According to DFT (r2SCAN), CuInSeS (R3m) has an elastic modulus c11 of 97.9 GPa, an elastic modulus c12 of 53.2 GPa, an elastic modulus c13 of 41.2 GPa, an elastic modulus c33 of 112 GPa, an elastic modulus c44 of 18.2 GPa and an elastic modulus c14 of -9.1 GPa.
According to r²SCAN+rVV10, C22H20N2O8 (P-1) has a G-modulus of 8.5 GPa, a Young's modulus E of 22.0 GPa, a Poisson's ratio of 0.30, a crystallographic density D_x of 1.56 g/cm^3, a bulk modulus under hydrostatic loading of 15.4 GPa and a universal anisotropy index (5G_V/G_R + K_V/K_R − 6) of 3.5.
At the DFT (r2SCAN) level, YAsP4 (P21/m) shows an elastic modulus c11 of 114 GPa, an elastic modulus c12 of 38.0 GPa, an elastic modulus c13 of 35.3 GPa, an elastic modulus c22 of 158 GPa, an elastic modulus c23 of 39.0 GPa and an elastic modulus c33 of 145 GPa.
According to DFT (r2SCAN), ordered MgTe0.75S0.25 (Pmm2) has a maximum directional lattice thermal conductivity at 300 K from the Boltzmann transport equation with r2SCAN of 10.22 W/m·K.
According to DFT (r2SCAN), Ca2FeIr4Si3 (P-4m2) has a D(E_F) with spin-orbit interaction of 0.34 per eV per atom and a spin-orbit-corrected cohesive energy E_coh of 5.66 eV atom⁻¹.
According to hybrid DFT (HSE06), a chromium dopant on an aluminum site in ordered AlSb0.125As0.875 (F-43m) (16e site (0.13, 0.13, 0.13)) has a ZPL energy for hole capture by the -1 charge state of 1.02 eV, a reorganisation energy λ for hole capture by a centre of charge -1 of 0.14 eV, a mean phonon energy of the q → q + 1 hole-capture transition with q = -1 of 34 meV, a lower limit on the Huang–Rhys factor for hole capture by a center of charge -1 of 4.2, a classical hole capture barrier (q = -1) of 1.33 eV and a PL peak position for radiative hole capture by the -1 charge state of 0.88 eV.
At the DFT (r2SCAN) level, Dy2CoSi2 (C2/m) shows a G-modulus of 70.7 GPa, a Young's modulus E of 172 GPa, a Poisson's ratio of 0.22, a crystallographic density D_x of 7.81 g/cm^3, a bulk modulus under hydrostatic loading of 101 GPa and a universal anisotropy index (5G_V/G_R + K_V/K_R − 6) of 0.16.
According to HSE06+SOC, holes in Ag2HgGeS4 (I-42m) has a Seebeck coefficient (1e+18 cm⁻³ doping, 600 K) of 705 uV/K, a Seebeck coefficient (1e+19 cm⁻³ doping, 600 K) of 508 uV/K, a Seebeck coefficient (1e+20 cm⁻³ doping, 600 K) of 316 uV/K and a Seebeck coefficient (1e+21 cm⁻³ doping, 600 K) of 152 uV/K.
At the DFT (r2SCAN) level, SrRh2Al2 (P4/nmm) shows a L* (CIELAB colour) of 81, an a* of 1, a CIELAB b* (+ yellow, − blue) of 2 and a CIELAB chroma C* of 2.
At the DFT-LDA level, ordered In0.5Ga0.5S0.5Se0.5 (Pmn21) shows an electron band mass of 0.21 mₑ.
At the r²SCAN+rVV10 with HSE06 band edges level, Li on Mg's site in MgCd4Te5 (R3m) shows a trap level E_t − E_v (0/-) of 0.09 eV and a trap depth E_c − E_t (0/-) of 1.69 eV.
At the PET-OMat-S (machine-learned potential) level, Fe3Ag3O4 (R-3m) (constrained to the Ag3Au3O4 lattice) shows a lowest zone-center optical phonon frequency (negative if imaginary) of 18.10 cm⁻¹.
According to DFT (r2SCAN), a hafnium dopant on an yttrium site in YPdZn (P31m) (1 out of 9) has a substitution energy of 0.82 eV.
According to DFT (r2SCAN), W3Mo4Cr (P4/mmm) has an elastic modulus c11 of 483 GPa, an elastic modulus c12 of 150 GPa, an elastic modulus c13 of 153 GPa, an elastic modulus c33 of 492 GPa, an elastic modulus c44 of 111 GPa and an elastic modulus c66 of 118 GPa.
At the DFT (r2SCAN) level, Y3ScGe2C (Immm) shows an Y 4d orbital occupancy per atom of 1.9, a Sc 3d orbital occupancy per atom of 1.7, an occupied Sc 3d band center relative to the Fermi level of -2.39 eV, a Ge 4s orbital occupancy per atom of 1.4, an occupied Ge 4s band center relative to the Fermi level of -8.32 eV and a Ge 4p orbital occupancy per atom of 3.4.
At the r²SCAN+rVV10 shifted to the HSE06 gap level, K3LaNd2Te6 (C2/m) shows a zero-frequency electronic refractive index of 2.49, an ion-clamped dielectric constant of 6.18, a n(589 nm) of 2.81, a Δn(λ → ∞) of 0.174, a Δn at 589 nm of 0.313 and a lowest photon energy with direct absorption coefficient α_dir ≥ 1 μm⁻¹ of 2.67 eV.
At the PET-OMAD-S (machine-learned potential) level, Rb2CdSnCl6 (R-3) shows a ΔE_f of -1.47 eV atom⁻¹.
At the DFT (r2SCAN) level, La2In3Si (Pmm2) shows a ΔE_f of -0.62 eV atom⁻¹.
At the r²SCAN+U level, K3Np(PO4)2 (P21/m) shows an energy above the hull (EAH) of 0.0 meV per atom and a crystallographic density D_x of 4.47 g/cm^3.
According to DFT (r2SCAN), MnIr6Ga5 (Cmmm) has a net spin moment of 0.40 μ_B/atom.
According to DFT (r2SCAN), the (001) face of CoAlSi (P21/m) (Al-terminated, with CoSi beneath) has a half the trace of the surface stress tensor (tensile positive) of 1.6 N/m.
At the DFT (r2SCAN) level, FeRuRhGa (F-43m) shows an unscreened Drude plasma energy of 4.65 eV, a lowest-energy plasmon of 19.49 eV, a solar absorptivity of the opaque material of 44 %, a T_vis of a 10 nm film of 14 % and an absorptive part ε_2 of the interband dielectric function averaged from 800 to 2500 nm of 17.
At the HISS+SOC level, Mo2Al3 (Fdd2) (constrained to the Nb2Al3 lattice) shows a density of states within about 0.2 eV of the Fermi energy of 0.429 states/eV per atom.
Experimentally, NiP3 (Im-3) has a formation enthalpy of -37.7 kcal/mol (298 K). At the DFT (r2SCAN) level, skutterudite-type nickel triphosphide shows a ΔE_f of -0.33 eV atom⁻¹.
According to HSE06 with r²SCAN's spin-orbit shift, the MoTe2/Sb2Te3 vdW heterojunction has a calculated energy gap of the bottom layer of 0.718 eV and a calculated energy gap of the top layer of 1.37 eV.
According to r²SCAN+rVV10, C6H5BrN2O2 (Pna21) has a ΔE(VB1–VB2) of 0.00 eV.
According to DFT (r2SCAN), Ba2CuZn7 (P-4m2) has an atomic volume of 21.6 Å3/atom.
At the hybrid DFT (HSE06) level, RhCuSi (P4/nmm) shows a calculated band gap of 0.00 eV.
At the hybrid DFT (HSE06) level, Zn2CoTeO6 (C2/c) shows a magnitude of the largest Co magnetic moment within atomic spheres of 2.61 Bohr magnetons.
According to PET-OMAD-S (machine-learned potential), CsMgSb (P4/nmm) has a ΔE_f of -0.62 eV atom⁻¹.
At the DFT (r2SCAN) level, Ca2Pt4GeSb3 (P-4m2) shows a reflectivity (450 nm) of 36 %, a reflectivity (550 nm) of 48 %, a reflectivity (633 nm) of 55 % and a reflectivity (650 nm) of 56 %.
According to DFT (r2SCAN), Ta6Cr5Mn (Immm) has a Fermi-level density of states of 0.74 per eV per atom.